Calculated properties

- Gd3ScO6 [R-3]: r2SCAN computed smallest direct band-gap energy E_g,dir 4.67 eV
- PaRu3H [Pm-3m]: r2SCAN wavelength of the dip in reflectivity 390 nm, minimum reflectance of the dip 40 %
- ZrIrCu [Cmcm], at 20 GPa: r2SCAN maximum distance from Zr to its first-shell neighbors 3.285 Å, volumetric strain -8.462 %
- Mg5Ag4 [P63/mcm]: r2SCAN ρ × λ (worst axis) 17.7 ×10⁻¹⁶ Ω m²
- Rb2MoO2S2 [C2/c]: r2SCAN+rVV10 44 component of the elastic stiffness tensor in Voigt notation 10.9 GPa, 55 component of the elastic stiffness tensor in Voigt notation 4.6 GPa, 66 component of the elastic stiffness tensor in Voigt notation 8.1 GPa, 15 component of the elastic stiffness tensor in Voigt notation 4.5 GPa, 25 component of the elastic stiffness tensor in Voigt notation 1.0 GPa, 35 component of the elastic stiffness tensor in Voigt notation 2.0 GPa
- Rb3Pu2O7 [I4/mmm]: r2SCAN computed fundamental gap including spin–orbit effects 0.00 eV
- RbPbGaSe3 [Cmcm]: r2SCAN+rVV10 electric field gradient V_zz at Ga -8.60 ×10²¹ V/m², Ga quadrupolar asymmetry parameter η_Q 0.38, magnitude of C_Q(Ga) 35.6 MHz, maximum gallium nuclear quadrupole resonance (NQR) frequency 18.2 MHz
- MgScAlO4 [Imma]: HSE06 volume per atom 10.7 Å³ per atom